First-principles data

| Compound | Space group | Case | Method | Average volume per atom [Å³/atom] |
|---|---|---|---|---|
| Sr2Pb2EuCu3O8 | P4/mmm | - | r²SCAN+U | 14.5 |
| (IrxRh1−x)2P (x = 0.738) | Fm-3m | random-alloy phase | r2SCAN meta-GGA | 14.2 |
| Al4 Ga1 La2 Zn3 | P-4m2 | - | r2SCAN meta-GGA | 20.0 |
| Cd1 Se5 Sn4 | I4/mmm | - | r2SCAN meta-GGA | 26.8 |